* Pd3AuH (Pm-3m): r2SCAN meta-GGA calculated density 13.28 g/cc, E_compound − E_competing phases 2 meV/atom, atomization energy per atom 3.70 eV per atom, total density of states (TDOS) at E_F 0.63 per eV per atom
* Zr2MgCF4 (R-3m): r2SCAN+rVV10 calculated density 5.06 g/cc, E_compound − E_competing phases 64 meV/atom, atomization energy per atom 6.08 eV per atom, total density of states (TDOS) at E_F 0.16 per eV per atom